{"compound": "GaInAs2 at −2% strain", "method": "golden rule with model ε(q) on k·p from HSE with spin-orbit coupling, exact exchange interpolated by composition", "log10 of the phononless electron Auger coefficient [cm⁶/s]": -29.78}